Computed values

r2SCAN meta-GGA predicts that LaRh3 in R-3m, #166 has a plasma energy of 3.7 eV, a root mean square Fermi speed of 0.31 ×10⁶ m/s, a coupling weighted logarithmic mean phonon energy of 7.2 meV, a coupling weighted root mean square phonon energy of 12 meV, a lambda times mean square phonon energy of 160 meV² and a phonon energy below which half of lambda lies of 6.7 meV.

PBEsol + spin-orbit coupling gives Ba4PtGa3 in Pmm2, #25 a plasma energy (a) of 2.8 eV, a plasma energy (b) of 2.1 eV and a plasma energy (c) of 1.6 eV.

r2SCAN meta-GGA gives La2RhIrB2N2 in P-4m2, #115 a plasma energy (a) of 3.7 eV and a plasma energy (c) of 3.5 eV.

r2SCAN meta-GGA predicts that TaW3 in Immm, #71 has a plasma energy of 6.6 eV, a root mean square Fermi speed of 0.91 ×10⁶ m/s, a states of both spins at Fermi level of 0.33 per eV per atom, an electron phonon coupling lambda of 0.16, a transport electron phonon coupling of 0.17 and a phonon energy below which half of the transport coupling lies of 20 meV.

r2SCAN meta-GGA predicts that WPt2 in Immm, #71 has a plasma energy (a) of 8.3 eV, a plasma energy (b) of 5.2 eV and a plasma energy (c) of 4.0 eV.

r2SCAN meta-GGA predicts that BaAl2Si2 in I4/mmm, #139 has a plasma energy of 2.9 eV, a root mean square Fermi speed of 0.64 ×10⁶ m/s, a states of both spins at Fermi level of 0.19 per eV per atom, an electron phonon coupling lambda of 0.25, a transport electron phonon coupling of 0.27 and a phonon energy below which half of the transport coupling lies of 16 meV.

r2SCAN meta-GGA gives Ca2Pd3Ge in R-3m, #166 a plasma energy (a) of 3.5 eV and a plasma energy (c) of 5.3 eV.

r2SCAN meta-GGA predicts that Ta4C3 in R3m, #160 has a plasma energy of 2.0 eV, a root mean square Fermi speed of 0.33 ×10⁶ m/s, a coupling weighted logarithmic mean phonon energy of 27 meV, a coupling weighted root mean square phonon energy of 45 meV, a lambda times mean square phonon energy of 580 meV² and a phonon energy below which half of lambda lies of 20 meV.

PBEsol + spin-orbit coupling gives CaLaPt2 in Amm2 a plasma energy of 4.0 eV, a root mean square Fermi speed of 0.52 ×10⁶ m/s, a coupling weighted logarithmic mean phonon energy of 9.5 meV, a coupling weighted root mean square phonon energy of 12 meV, a lambda times mean square phonon energy of 37 meV² and a phonon energy below which half of lambda lies of 9.8 meV.

PBEsol + spin-orbit coupling gives WP2 in Cmc21 a plasma energy (a) of 2.3 eV, a plasma energy (b) of 1.9 eV and a plasma energy (c) of 2.5 eV.

r2SCAN meta-GGA predicts that Cr3Si-type Zr3Hg has a plasma energy of 3.6 eV, a root mean square Fermi speed of 0.38 ×10⁶ m/s, a states of both spins at Fermi level of 0.72 per eV per atom, an electron phonon coupling lambda of 0.33, a transport electron phonon coupling of 0.31 and a phonon energy below which half of the transport coupling lies of 16 meV.

r2SCAN meta-GGA predicts that LaRh6Ge4 in P-6m2, #187 has a plasma energy of 3.1 eV, a root mean square Fermi speed of 0.41 ×10⁶ m/s, a states of both spins at Fermi level of 0.36 per eV per atom, an electron phonon coupling lambda of 0.25, a transport electron phonon coupling of 0.25 and a phonon energy below which half of the transport coupling lies of 18 meV.